DFT results

Compound & Space group & Theory & Cell volume per atom [A^3/atom] \\
\hline
Li₂PdH₂ & I4/mmm & r2SCAN & 9.8 \\
Cu₃NbTe₂Se₂ & Cmm2 & r2SCAN & 24.6 \\
ZnGa₂Bi₂ & P4/mbm & r2SCAN & 24.6 \\
NbHfCN & R3m & PBEsol & 11.3 \\